Simulation summary

Compound; Symmetry; Method; Result
Cr3GeC; Cmcm; DFT (r2SCAN); volume of the conventional unit cell (Z = 4) 236.0 Å³
Y11ScCo35GaB24; Cm; DFT (r2SCAN); volume of the conventional unit cell (Z = 2) 1552 Å³
WRu2Al; Fm-3m; MACE-MPA-0 (machine-learned potential); volume of the conventional unit cell (Z = 4) 227.8 Å³
K2WO4; C2/m; DFT (r2SCAN); "volume of the conventional unit cell (28 atoms) 511.3 Å³; volume per atom 18.26 Å³"